Simulation summary

C₁₃H₁₃NOSe in No. 2
functional: r²SCAN+rVV10
electron effective mass: 20.00 electron masses

hexagonal close-packed Y
functional: r²SCAN0
elastic constant C33: 105 GPa
elastic constant C44: 31.0 GPa
elastic constant C66: 32.3 GPa
lab value: C33 76.9 GPa (hexagonal, single crystal, 298 K, adiabatic), C44 24.31 GPa (hcp, single crystal, 300 K), C66 24.7 GPa

SrMgF₄ in No. 88
functional: r²SCAN + spin-orbit coupling
valence spin splitting: 0.00 meV
valence spin splitting coefficient α: 0.00 eV Å
conduction spin splitting: 0.00 meV
conduction spin splitting coefficient α: 0.00 eV Å

zircon-type YPO₄, Y self-interstitial (Yᵢ)
functional: r²SCAN with HSE06 band edges
transition level above valence band (+3/+1): 4.01 eV
transition level below conduction band (+3/+1): 3.81 eV
transition level above valence band (+1/-1): 5.28 eV
transition level below conduction band (+1/-1): 2.54 eV
transition level above valence band (-1/-3): 6.36 eV